formula	symmetry	system	method	remark	net magnetic moment μ [Bohr magnetons per atom]
MoC4O4F6	P-1	-	r²SCAN+U+rVV10	-	0.00
tetragonal SrCrFeP₂ (strontium chromium iron phosphide)	I4̄m2	-	HSE	-	0.95
AgMgUS4	Imma	-	r²SCAN	-	0.00
RbNpSn2Br8	P2/m	-	r²SCAN+rVV10	-	0.33
tetragonal ZrTiMn₂Co₂Ga₂	P4̄m2	superlattice period 1 + 1	GGA-PBEsol	-	0.24
tetragonal intermetallic Ni₁₂ZnSn₃	P4/mmm	-	r²SCAN	-	0.14
Mn3Fe	I4/mmm	-	r²SCAN	-	1.37
monoclinic Na₃OsO₄ (sodium osmium oxide)	P2/c	-	r²SCAN	-	0.00
triclinic Cu₅AlO₄ (copper aluminum oxide)	P1	-	r²SCAN	-	0.00
Ba2CoOsO6	P4/mmm	P4/mmm order with 67% unlike pairs	r²SCAN	-	0.57
orthorhombic KVHFBr₂	Pmmm	constrained to the KVHFCl₂ lattice	HSE	-	0.33
orthorhombic TbFe₆Ge₆ (terbium iron germanide)	Immm	-	r²SCAN	4f moments left out	0.00
orthorhombic V₃C₂ (vanadium carbide)	Cmcm	-	r²SCAN	-	0.00
TaFeRhGa	F-43m	-	r²SCAN	-	0.00
Ba4UPu3O12	C2/m	-	r²SCAN	-	0.00
Ti2SnB	P63/mmc	-	r²SCAN	-	0.00
monoclinic SnO(SO₄)	C2/c	-	HSE	-	0.00
FeRh2Pb	I4/mmm	-	GGA-PBEsol	-	0.96
hexagonal CdTi₄N₃ (cadmium titanium nitride)	P6₃/mmc	-	DFT-LDA	-	0.00
CrGeO3	Pmma	spins alternating (100) planes	DFT-LDA	-	0.00
tetragonal intermetallic Fe₂Pt₅Zn	I4/mmm	-	DFT-LDA	-	0.77
monoclinic Pb₄Hf₃TiO₁₂ (lead hafnium titanium oxide)	Pm	-	HSEsol	-	0.00
monoclinic BiMgZnVO₆	P2₁/m	-	r²SCAN	-	0.00
cubic intermetallic Sc₄IrAl	F4̄3m	-	r²SCAN	-	0.06